{"compound": "CoNi5Ir2", "space_group": "Pbam, no. 55", "method": "DFT (r2SCAN)", "E above hull [meV atom⁻¹]": 34, "crystal binding energy relative to isolated atoms [eV atom⁻¹]": 5.26, "electronic DOS g(E_F) [per eV per atom]": 1.00, "γ_band [mJ/(mol K²)]": 18.88, "crystal density [g/cc]": 13.08, "E_form (SOC) [eV atom⁻¹]": 0.011}